r2SCAN meta-GGA predicts that Zr3AlO in Cmcm has an elastic modulus c<sub>44</sub> of 73.0 GPa, an elastic modulus c<sub>55</sub> of 102 GPa and an elastic modulus c<sub>66</sub> of 132 GPa.
r2SCAN meta-GGA predicts that a gadolinium monosilicide(210) slab in Pnma (outermost layer Si, subsurface Gd) has a workfunction of 3.59 eV.
r²SCAN0 predicts that calcite-type iron(III) borate in R-3c (structure from r2SCAN with a Hubbard U correction) has a calculated band gap of 5.14 eV.
r2SCAN meta-GGA gives B<sub>6</sub>MnSc<sub>2</sub> in Pbam a plasma frequency of 1.44 eV, an rms Fermi velocity ⟨v_F²⟩^(1/2) of 2.32 ×10⁵ m/s, a product of electrical resistivity ρ and carrier mean free path λ of 62.4 ×10⁻¹⁶ Ω m², an ω<sub>p</sub>,min of 1.34 eV, a max. plasma freq. of 1.54 eV and a figure of merit ρλ along the optimal transport axis of 56.4 ×10⁻¹⁶ Ω m².
r²SCAN+rVV10 gives AsClRb<sub>4</sub> in I4<sub>1</sub>/amd a main component V<sub>zz</sub> of the EFG tensor at Rb of -5.45 ×10²¹ V/m², a quadrupole asymmetry parameter for rubidium of 0.43, a magnitude of the Rb quadrupole coupling constant of 17.6 MHz, a highest pure quadrupole resonance frequency of rubidium of 9.07 MHz, a main component V<sub>zz</sub> of the EFG tensor at As of -1.18 ×10²¹ V/m² and a quadrupole asymmetry parameter for arsenic of 0.00.
rMGGAC predicts that FeO<sub>6</sub>Sb<sub>2</sub> in P-31m (P-31m site ordering, fraction of unlike pairs = 67%) has a net magnetic moment μ of 0.45 μB/atom.
r2SCAN meta-GGA predicts that LaZrTaN3 in P21/m has a minimum tantalum–nitrogen bond distance d<sub>min</sub> of 2.15 Å, a minimum zirconium–nitrogen bond distance d<sub>min</sub> of 2.29 Å and a minimum lanthanum–nitrogen bond distance d<sub>min</sub> of 2.51 Å.
HSE06 hybrid DFT predicts that Li<sub>2</sub>NpO<sub>3</sub> in Cmmm has a calculated E<sub>g</sub>^dir of 3.10 eV.
HSE03 predicts that TiRh3 in Pm-3m (+3% uniaxial strain along [111], other dimensions held) (remark: without LO-TO splitting) has a highest phonon wavenumber at q = 0 (without LO–TO splitting) of 235 cm-1.
r²SCAN+U predicts that a K<sub>2</sub>MnO<sub>7</sub>V<sub>2</sub>(001) slab in P-42<sub>1</sub>m (outermost layer 2 K, subsurface 2 O) has an E<sub>surf</sub> of 0.35 J m-2.
r2SCAN meta-GGA predicts that AlCuMgPt in F-43m has a V/N of 14.4 Å³/atom.
r²SCAN+rVV10 gives Br<sub>2</sub>I<sub>2</sub>Ta in Immm a V/N of 32.6 Å³/atom.
r2SCAN meta-GGA gives Li6Po2Se in I4/mmm a density of states effective mass for electrons of 0.71 m₀, a conduction band effective density of states N<sub>c</sub> at 300 K of 1.5e+19 cm^-3, an energy separation to the next conduction band of 0.49 eV, a m<sub>h</sub> of 0.65 m₀, a density-of-states mass m<sub>d</sub>* for holes of 2.1 m₀ and an effective density of states in the valence band at 300 K of 7.5e+19 cm^-3.
HSE06 hybrid DFT predicts that MoNiCu in I4mm has a density of states within about 0.2 eV of the Fermi energy of 0.465 states/eV per atom, a Fermi velocity averaged over the Fermi surface of 6.113 10⁵ m/s, a G<sub>VRH</sub> of 90.90 GPa, a Hill-averaged Young's modulus of 237.9 GPa, an elastic stiffness c11 of 372.0 GPa and an elastic stiffness c12 of 122.9 GPa.
DFT (PBEsol) gives Ag2IrCu21 in P2/m a mean separation ⟨d⟩ between silver and its 12 closest neighbors of 2.634 Å and a mean separation ⟨d⟩ between iridium and its 12 closest neighbors of 2.614 Å.
r2SCAN meta-GGA predicts that NiPdTe<sub>3</sub> in Cmc2<sub>1</sub> has a DOS at the Fermi level of 0.52 per eV per atom.
r²SCAN with HSE06 band edges predicts that a Cl-for-O substitution in double perovskite tricalcium tellurate (on the 4e position, fractional coordinates 0.26, 0.73, 0.43) has a (0/+1) defect level above the top of the valence band of 3.92 eV, a (0/+1) defect level below the bottom of the conduction band of 1.54 eV, a (-1/0) defect level above the top of the valence band of 4.03 eV and a (-1/0) defect level below the bottom of the conduction band of 1.42 eV.
r2SCAN meta-GGA gives tetragonal silver gallium disulfide (-1.5% biaxial strain parallel to (001)) a calculated band gap of 1.56 eV. In the lab, unstrained AgGaS2 (chalcopyrite, I-42d) shows a band gap of 2.76 eV.
r2SCAN meta-GGA gives Al<sub>5</sub>CuS<sub>8</sub> in F-43m a specific heat at constant volume at 298 K of 0.656 kJ/(kg K).
r2SCAN meta-GGA predicts that Co<sub>2</sub>Nb<sub>8</sub>PdSb<sub>4</sub> in I-42m has a ΔE<sub>f</sub> of -0.31 eV/atom.
DFT-LDA gives a neutral vacancy on the Ga sublattice (site 2 of 4) in ordered GaTe<sub>0.5</sub>Se<sub>0.5</sub> in P-1 (32-atom cell, μ<sub>i</sub> = μ<sub>i</sub>(pure element)) (remark: doubtful: it includes the strain energy of another functional's geometry) a defect formation energy of 1.91 eV.
r2SCAN meta-GGA predicts that AsCuNSr<sub>2</sub> in P2<sub>1</sub>/m has a bulk modulus K of 60 GPa.
r2SCAN meta-GGA predicts that Ga<sub>2</sub>Ru<sub>3</sub>Ta in P4/mmm has a Re ε<sub>r</sub> at 633 nm wavelength of 16 and an imaginary relative permittivity (2nk) at 633 nm of 19.
r²SCAN+rVV10 gives AsP<sub>3</sub> in Pm (300 K) a lattice thermal conductivity along the a axis within a single 100 nm grain of 5.8 W/(m·K), a b-axis lattice thermal conductivity of a single 100 nm grain of 14 W/(m·K) and an intragranular κ<sub>lat</sub> along the c axis (grain size 100 nm) of 3.8 W/(m·K).